HSEsol predicts that CsNa2Zn3Sb3 (#189) has a calculated energy band gap of 1.06 eV.
GGA-PBE gives K2AuAs (#63) a calculated energy band gap of 0.99 eV.
r²SCAN predicts that K2Ca3Si3O10 (#15) has a calculated energy band gap of 5.69 eV.
HSEsol predicts that In2AsN (P-4m2) has a calculated energy band gap of 0.00 eV.
HSE gives MgHgSiS4 (#82) a calculated energy band gap of 2.88 eV.
r2SCAN+rVV10 predicts that TaO2Cl2 (#2) has a calculated energy band gap of 1.54 eV.
r2SCAN+rVV10 gives K2OsNCl5 (#62) a calculated energy band gap of 2.05 eV.
r2SCAN+rVV10 predicts that NaAlF4 (#63) has a calculated energy band gap of 7.67 eV.
HSE06@PBE predicts that HfZrS2Se2 (P3m1) (1 + 1 superlattice) has a calculated energy band gap of 1.30 eV.
HSE gives GaGe2As (Pmm2) a calculated energy band gap of 0.80 eV.
HSE predicts that TlBiS2 (#166) (at 4 GPa) has a calculated energy band gap of 0.26 eV. In the lab, TlBiS2 (R-3m) at ambient pressure shows a band gap of 0.4 eV.
r²SCAN predicts that Zr4NiSi (#124) has a calculated energy band gap of 0.00 eV.
HSE predicts that Sr2CaSnSe4 (#8) has a calculated energy band gap of 1.08 eV.
GGA-PBE predicts that TiNb2 (P4/nmm) has a calculated energy band gap of 0.00 eV.
DD-r2SCANH with spin-orbit coupling predicts that Rb2S5 (C2) has a calculated energy band gap of 3.61 eV.
GGA-PBEsol predicts that CsLuS2 (#166) has a calculated energy band gap of 1.83 eV.
HSE gives BeInPO4 (#33) a calculated energy band gap of 3.07 eV.
r2SCAN+rVV10 predicts that CaGaSnH (#156) has a calculated energy band gap of 0.49 eV.
r²SCAN gives Y3ScS2 (#99) a calculated energy band gap of 0.00 eV.
DD-r2SCANH with spin-orbit coupling predicts that ordered Rb0.5Na0.5NbO3 (#160) has a calculated energy band gap of 4.40 eV.
GW (G0W0 from PBE) gives zinc-blende InP (F-43m) (at 2 GPa) a calculated energy band gap of 1.38 eV. Experimentally, InP (cubic (-43m), F-43m) at ambient pressure has a band gap of 1.35 eV.
r²SCAN gives ordered In0.5Al0.5N (#160) a calculated energy band gap of 1.24 eV. Experiment gives In0.5Al0.5N (alloy, wurtzite, P63mc) an optical gap of 2.56 eV (film, sputtered on sapphire, degenerate n-type 10^20-10^21 cm-3, Burstein-Moss shifted).
GGA-PBEsol predicts that cubic perovskite KZnF3 has a calculated energy band gap of 3.71 eV.
HSE predicts that Cs2NiF6 (#225) has a calculated energy band gap of 4.52 eV.
r2SCAN+rVV10 predicts that ordered W0.5Mo0.5S1.25Se0.75 (#156) has a calculated energy band gap of 0.66 eV.
HSE gives BCl3 (#176) a calculated energy band gap of 5.98 eV.
HSE predicts that ordered KTa0.5Nb0.5O3 (#160) has a calculated energy band gap of 3.62 eV. When KTa0.5Nb0.5O3 (alloy) is measured, the band gap is 3.6 eV.
HSE predicts that Na2CdO2 (#60) has a calculated energy band gap of 2.36 eV.
DD-r2SCANH with spin-orbit coupling predicts that KIO3 (#121) has a calculated energy band gap of 5.33 eV. Experiment gives KIO3 (P1) an optical gap of 4.02 eV (single crystal, 298 K, optical absorption edge).
GGA-PBE predicts that AgAl (P213) (on the lattice of PdAl) has a calculated energy band gap of 0.00 eV.
r2SCAN+rVV10 gives Ca6N3H2I (#164) a calculated energy band gap of 2.29 eV.
HSE predicts that TaReO6 (#146) has a calculated energy band gap of 2.73 eV.